Calculated properties

Calculations on amorphous Ag6Te87Se7 with r2SCAN+rVV10 (remark: a learned potential made the glass; this method failed its lab check; its conductivities tend to be low) yield a Allen-Feldman thermal conductivity (100 K) of 0.146 W/(m K), a Allen-Feldman thermal conductivity (150 K) of 0.151 W/(m K), a Allen-Feldman thermal conductivity (200 K) of 0.153 W/(m K), a Allen-Feldman thermal conductivity (250 K) of 0.154 W/(m K), a Allen-Feldman thermal conductivity (400 K) of 0.155 W/(m K) and a Allen-Feldman thermal conductivity (500 K) of 0.155 W/(m K).
Calculations on hafnium silicon oxynitride glass (Si/(Hf+Si) = 0.3, N/(N+O) = 0.5) with r2SCAN+rVV10 (remark: a learned potential made the glass; this method failed its lab check; its conductivities tend to be low) yield a Allen-Feldman thermal conductivity (100 K) of 0.341 W/(m K), a Allen-Feldman thermal conductivity (150 K) of 0.468 W/(m K), a Allen-Feldman thermal conductivity (200 K) of 0.570 W/(m K), a Allen-Feldman thermal conductivity (250 K) of 0.649 W/(m K), a Allen-Feldman thermal conductivity (400 K) of 0.787 W/(m K) and a Allen-Feldman thermal conductivity (500 K) of 0.833 W/(m K).
With r2SCAN+rVV10, we obtain for Zr0.39Te0.61O2 glass (remark: a learned potential made the glass; this method failed its lab check; its conductivities tend to be low) a Allen-Feldman thermal conductivity (600 K) of 0.666 W/(m K).
With r2SCAN+rVV10, we obtain for amorphous Ge23As18Se41Te18 (remark: a learned potential made the glass; this method failed its lab check; its conductivities tend to be low) a Allen-Feldman thermal conductivity (600 K) of 0.138 W/(m K).
With r2SCAN+rVV10, we obtain for silicon aluminum oxynitride glass (Al/(Si+Al) = 0.21, N/(N+O) = 0.32) (remark: a learned potential made the glass; this method failed its lab check; its conductivities tend to be low) a Allen-Feldman thermal conductivity (100 K) of 0.454 W/(m K), a Allen-Feldman thermal conductivity (150 K) of 0.689 W/(m K), a Allen-Feldman thermal conductivity (200 K) of 0.862 W/(m K), a Allen-Feldman thermal conductivity (250 K) of 0.990 W/(m K), a Allen-Feldman thermal conductivity (400 K) of 1.22 W/(m K) and a Allen-Feldman thermal conductivity (500 K) of 1.30 W/(m K).
Calculations on Ti0.66W0.22Nb0.12O2.28 glass with r2SCAN+rVV10 (remark: a learned potential made the glass; this method failed its lab check; its conductivities tend to be low) yield a Allen-Feldman thermal conductivity (600 K) of 1.04 W/(m K).
Calculations on Ti0.42Te0.58O2 glass with r2SCAN+rVV10 (remark: a learned potential made the glass; this method failed its lab check; its conductivities tend to be low) yield a Allen-Feldman thermal conductivity (600 K) of 0.772 W/(m K).
With r2SCAN+rVV10, we obtain for Si0.5Y0.32Al0.18O1.75 glass (remark: a learned potential made the glass; this method failed its lab check; its conductivities tend to be low) a Allen-Feldman thermal conductivity (600 K) of 0.938 W/(m K).
Calculations on amorphous Ag17Se83 with r2SCAN+rVV10 (remark: a learned potential made the glass; this method failed its lab check; its conductivities tend to be low) yield a Allen-Feldman thermal conductivity (600 K) of 0.170 W/(m K).
Calculations on TeO2–WO3–Na2O–Nb2O5 glass (70 mol% TeO2, 19 mol% WO3, 7 mol% Na2O, 4 mol% Nb2O5) with r2SCAN+rVV10 (remark: a learned potential made the glass; this method failed its lab check; its conductivities tend to be low) yield a Allen-Feldman thermal conductivity (100 K) of 0.287 W/(m K), a Allen-Feldman thermal conductivity (150 K) of 0.370 W/(m K), a Allen-Feldman thermal conductivity (200 K) of 0.428 W/(m K), a Allen-Feldman thermal conductivity (250 K) of 0.470 W/(m K), a Allen-Feldman thermal conductivity (400 K) of 0.540 W/(m K) and a Allen-Feldman thermal conductivity (500 K) of 0.563 W/(m K).
Calculations on Si0.58Mg0.42O1.58 glass with r2SCAN+rVV10 (remark: a learned potential made the glass; this method failed its lab check; its conductivities tend to be low) yield a Allen-Feldman thermal conductivity (100 K) of 0.503 W/(m K), a Allen-Feldman thermal conductivity (150 K) of 0.728 W/(m K), a Allen-Feldman thermal conductivity (200 K) of 0.881 W/(m K), a Allen-Feldman thermal conductivity (250 K) of 0.988 W/(m K), a Allen-Feldman thermal conductivity (400 K) of 1.16 W/(m K) and a Allen-Feldman thermal conductivity (500 K) of 1.22 W/(m K).
With r2SCAN+rVV10, we obtain for hafnium aluminum yttrium oxynitride glass (Al/(Hf+Al+Y) = 0.24, Y/(Hf+Al+Y) = 0.2, N/(N+O) = 0.17) (remark: a learned potential made the glass; this method failed its lab check; its conductivities tend to be low) a Allen-Feldman thermal conductivity (600 K) of 0.947 W/(m K).